compound	symmetry	system	theory	remark	result	experimental value
Ca3 O6 Ru1	No. 148	-	r2SCAN meta-GGA	-	N(EF) 0.48 per eV per atom	-
Hf1 Sb1 Zn2	No. 119	-	MACE-MPA-0 (machine-learned potential)	-	lowest Γ-point phonon frequency excluding acoustic modes (imaginary reported as negative) 84.29 cm⁻¹	-
B12 Sc1	No. 225	-	HISS	-	calculated energy gap 0.0 eV	B12 Sc1 (phase not stated): band gap = 0 eV (a metal, no gap)
matlockite-type SrClF	P4/nmm	Cl on F's site, in the growth that favours it most	r2SCAN with HSE06 band edges	further charges may be stable	ΔEf(q = +1) with the Fermi energy at the VBM -0.29 eV; ΔEf(q = 0) with the Fermi energy at the VBM 1.10 eV	-
C6 Na1	No. 166	-	r2SCAN meta-GGA	-	calculated energy gap 0.0 eV	-
KPb(CO3)2	C2/c	-	r2SCAN meta-GGA	-	ωp 2.36 eV; rms electron group velocity at EF 3.59 ×10⁵ m/s; λ × ρ0 33.3 ×10⁻¹⁶ Ω m²; lowest plasma frequency ωp 0.15 eV; ωp,max 2.99 eV; resistivity–mean free path product along the best axis 21.0 ×10⁻¹⁶ Ω m²	-
Al3 As2 P1	No. 44	-	N12	-	lowest Γ-point phonon frequency excluding acoustic modes (imaginary reported as negative) 97.60 cm⁻¹	-
ordered Sc0.25In0.5Al0.25N	No. 65	-	B1WC	-	calculated energy gap 2.1 eV	-
Ga2 Se3	No. 109	conduction electrons	r2SCAN with spin–orbit coupling	-	maximum power factor divided by relaxation time at 300 K 13 ×10¹⁰ W/(m K² s); maximum power factor divided by relaxation time at 600 K 33 ×10¹⁰ W/(m K² s); maximum power factor divided by relaxation time at 900 K 50 ×10¹⁰ W/(m K² s)	-
Ni1 O9 P3	No. 57	-	r2SCAN+U	elastically unstable	C44 38.0 GPa; C55 17.4 GPa; C66 -3.2 GPa	-
TaxSc1−xB2 (x = 0.75)	No. 191	statistically disordered mixed crystal	r2SCAN meta-GGA	-	volume 9 Å³/atom	-
HfRhSn	P-62c	-	r2SCAN meta-GGA	-	ωp 1.95 eV; rms electron group velocity at EF 2.64 ×10⁵ m/s; λ × ρ0 36.6 ×10⁻¹⁶ Ω m²; lowest plasma frequency ωp 1.09 eV; ωp,max 3.01 eV; resistivity–mean free path product along the best axis 17.0 ×10⁻¹⁶ Ω m²	-
Ba2 O6 Se1 Sr1	No. 225	H in an interstitial position	r2SCAN with HSE06 band edges	further charges may be stable	ZPL position for hole capture by a center of charge -1 3.01 eV; Franck–Condon shift for hole capture at charge -1 1.18 eV; luminescence peak if a centre of charge -1 captures a hole radiatively 1.83 eV; PL FWHM (300 K, hole capture, initial charge -1) 0.73 eV	-
Pd1 Se2 Te2	No. 12	-	r2SCAN+rVV10	-	Vzz at the Te nucleus 40.8 ×10²¹ V/m²; ηQ(Te) 0.61; Vzz at the Se nucleus 33.1 ×10²¹ V/m²; ηQ(Se) 0.91	-
In2 Ni1 Sc2	No. 69	-	PBEsol+DMFT	-	maximum long-time d-shell magnetic moment in the paramagnetic phase 0.046 Bohr magnetons; instantaneous d-shell moment (maximum over sites) 1.023 Bohr magnetons; m*/m_band 1.052	-
B12 H12 Rb2	No. 202	-	r2SCAN meta-GGA	-	dω_max/dP 17.7 cm-1/GPa; −∂ln ν/∂ln V for the topmost phonon mode 0.08; minimum Grüneisen coefficient of vibrational modes with wavenumbers of at least 50 cm-1 0.07; incompressibility 12 GPa	-
Ir1 K1 P1	No. 129	-	r2SCAN+rVV10	-	Im ε_inter at ħω = 3 eV 8.9; Im ε_inter at ħω = 5 eV 3.5	-
Fm-3m KCl(110) on I-42d CuGaS2(110)	-	-	r2SCAN+rVV10	-	work of separation (WoS) 0.380 J/m^2; minimum distance across the interface d_min 2.40 Å; interfacial dipole shift -2.08 eV	-
CuZn(110) on Ti2N(111) (anti-rutile structure)	-	-	r2SCAN+rVV10	-	interfacial cleavage energy 2.46 J/m^2; work of adhesion (limited to the metal's work of cohesion) 2.46 J/m^2; wetting angle θ 58 degrees; interfacial separation 2.23 Å	-
Ga1 O9 Sr3 Ti2	No. 164	-	r2SCAN meta-GGA	-	mean Bader atomic volume of strontium 15.5 Å3; mean Bader atomic volume of gallium 6.6 Å3; mean Bader atomic volume of titanium 6.6 Å3; mean Bader atomic volume of oxygen 12.5 Å3	-
Br5 Cs2 I1 Th1	No. 107	+1.6% axial strain in the [100] direction	HSE06 hybrid DFT	-	calculated minimum vertical band gap 4.845 eV; strain energy per atom 0.301 meV atom⁻¹; longitudinal stress in uniaxial tension (+) or compression (−) 0.124 GPa	-
LaTiPd6	P4/mmm	-	r2SCAN meta-GGA	-	volume-normalised absorption cross-section of a small spherical particle in water over 400–700 nm 9.4 μm²/μm³; volume-normalised absorption cross-section of a small spherical particle in water over 700–1350 nm 2.5 μm²/μm³	-
Ba1 O5 Pt1 Y2	No. 127	-	r2SCAN meta-GGA	-	valence-band hole effective mass within the ab plane 3.6 m_0; effective mass of holes in the c direction 1.8 m_0	-
Cd2 Mg1 S1 Se2(110) surface	No. 36	top layer MgCdSeS, then MgCdSeS, from the bulk band edges	r2SCAN+rVV10	-	surface EA 4.4 eV	-